DFT results

| compound | space group | case | method | remark | result |
|---|---|---|---|---|---|
| NiCrSe<sub>2</sub> | P-31m, no. 162 | - | PBEsol+DMFT | not the ground state | largest lasting moment of a d shell in the paramagnet 3.352 μB; largest instantaneous moment of a d shell 3.583 μB |
| HgCd3Te4 | P-43m | interstitial Cd | r2SCAN+rVV10 with HSE06 band edges | - | transition level above valence band (+2/+1) 1.09 eV; transition level below conduction band (+2/+1) 0.03 eV; transition level below conduction band (+1/0) 0.01 eV |
| ordered Ga<sub>1.5</sub>Al<sub>0.5</sub>PN | Cmm2, no. 35 | - | HSE06 | - | computed band gap 0.5 eV |
| LaRh2B | P6222 | - | r2SCAN | - | states at the Fermi level per eV per atom of its element (La 5d) 0.38; states at the Fermi level per eV per atom of its element (La 4f) 0.046; states at the Fermi level per eV per atom of its element (Rh 4d) 0.36; states at the Fermi level per eV per atom of its element (B 2p) 0.36 |
| Sn<sub>2</sub>TeSe<sub>6</sub> | C2/m, no. 12 | (10-1) surface plane, Se termination above half a plane of Se, Te, half a plane of Se and Sn, from the bulk band edges | HSE06 | - | surface ionization energy 5.9 eV |
| Ga<sub>5</sub>Ba<sub>5</sub>As | P-6m2, no. 187 | - | r2SCAN | - | colour CIELAB (L*) 75; colour CIELAB (a*) 3; colour CIELAB (b*) 1; colour CIELAB (C*) 3 |
| PtAuZn4 | C2/m | - | r2SCAN | - | absorption of a small sphere in water (400 to 700 nm) 18 μm²/μm³; absorption of a small sphere in water (700 to 1350 nm) 3.0 μm²/μm³ |
| Ga<sub>4</sub>N<sub>2</sub>AsSb | P-4m2, no. 115 | P<sub>Sb</sub>, 1 of 4 replaced | HSE06 | doubtful | density of states within about 0.4 eV of the Fermi level 0.085 states/eV per atom |